[r2SCAN meta-GGA] BaMgSi (Pnma): volume of the unit cell = 333.3 Å³, number of formula units Z = 4, volume per atom = 27.77 Å³
[r2SCAN+rVV10] RuNiCu4 (P4/mmm): volume of the conventional unit cell (6 atoms) = 69.24 Å³, volume per atom = 11.54 Å³
[r2SCAN meta-GGA] Li2Pd (I4/mcm): cell volume = 197.3 Å³, number of formula units Z = 4
[PET-OMAD-S (machine-learned potential)] GeSi2 (P3m1, No. 156): volume of the conventional unit cell = 124.8 Å³, number of formula units Z = 2
[SevenNet-l3i5 (machine-learned potential)] Rh5RuAl6 (Cmmm): volume of the unit cell = 324.8 Å³, number of atoms in the cell = 24
[r2SCAN meta-GGA] Zr2CN (Pmma): volume of the conventional unit cell = 100.4 Å³, number of formula units Z = 2
[r2SCAN meta-GGA] Sn2PbCs2Te4 (C2/m, No. 12): conventional cell volume (18 atoms) = 733.1 Å³
[r2SCAN meta-GGA] MoSiP (P4/nmm, No. 129): conventional cell volume (6 atoms) = 85.44 Å³
[r2SCAN+U] Mo2Fe4O9 (P-1, No. 2): unit-cell volume = 323.7 Å³, number of atoms in the cell = 30, volume per atom = 10.79 Å³
[r2SCAN meta-GGA] Ga3Zn2Ge5 (P2/c, No. 13): unit cell volume (80 atoms) = 1576 Å³, volume per atom = 19.70 Å³
[r2SCAN meta-GGA] NbIr2VO8 (Cmm2, No. 35): volume of the unit cell = 259.2 Å³, number of formula units Z = 2, volume per atom = 10.80 Å³
[r2SCAN meta-GGA] Y5Si2 (P2_1/m, No. 11): volume of the conventional unit cell (Z = 2) = 394.8 Å³
[DFT (PBE)] zircon-type VYO4: conventional cell volume = 326.4 Å³, number of atoms in the cell = 24
[EAM (force field)] CuPt5 (Pm, No. 6): cell volume (Z = 1) = 86.79 Å³, volume per atom = 14.47 Å³
[DFT-LDA] PtZrSi (Pnma, No. 62): volume of the unit cell (12 atoms) = 188.9 Å³
[r2SCAN+D4] Bi2O2S (Pnnm, No. 58): volume of the conventional unit cell (Z = 2) = 177.3 Å³
[DFT (PBEsol)] CuAu-ordered AlGaN2: cell volume V = 43.66 Å³, number of formula units Z = 1, volume per atom = 10.92 Å³
[PET-OMat-S (machine-learned potential)] GeTi3O8 (C2): unit-cell volume = 575.0 Å³, number of formula units Z = 2
[MACE-MPA-0 (machine-learned potential)] CuNiCaSi2 (I-4m2, No. 119): cell volume (Z = 2) = 159.4 Å³
[DFT (PBEsol)] Sr2SnO4 (Cmce): volume of the unit cell (Z = 4) = 415.3 Å³, volume per atom = 14.83 Å³
[PET-MAD-S 1.6 (machine-learned potential)] Lu2Ac2Te5S (Cm, No. 8): cell volume V = 658.4 Å³, number of formula units Z = 2
[HSE06 hybrid DFT] CuTlO (P2_1/m, No. 11): cell volume V = 133.0 Å³, number of atoms in the cell = 6
[SevenNet-l3i5 (machine-learned potential)] Fe4RuIrAl6 (I4/mmm): volume of the unit cell = 295.7 Å³, number of formula units Z = 2
[HSE06 hybrid DFT] Al3Pd2 (P6_3/mmc, No. 194): cell volume V = 169.2 Å³, number of formula units Z = 2
[DFT (PBE)] Al10MoW (P312, No. 149): unit cell volume = 185.5 Å³, number of formula units Z = 1
[PET-OMAD-S+D3(BJ) (machine-learned potential)] LaLuO3 (Pnma): unit-cell volume (20 atoms) = 286.4 Å³, volume per atom = 14.32 Å³
[PET-OMat-S (machine-learned potential)] CrTa3Ti4N6 (C2/m, No. 12): cell volume V = 309.2 Å³, number of atoms in the cell = 28
[rev-vdW-DF2] In8Se7S (R3m, No. 160): unit-cell volume (hexagonal axes) = 1426 Å³, number of formula units Z = 3
[r2SCAN+rVV10] Nb2CS2 (P3m1, No. 156): unit cell volume = 79.45 Å³, number of formula units Z = 1
[r2SCAN meta-GGA] double perovskite ReDyBa2O6: cell volume = 588.8 Å³, number of formula units Z = 4
[HSE12s+SOC] Co4PtAl5 (P4/mmm): volume of the unit cell (10 atoms) = 116.4 Å³
[DFT-LDA] P2O3 (R3m, No. 160): cell volume V (hexagonal axes) = 241.6 Å³, number of formula units Z = 3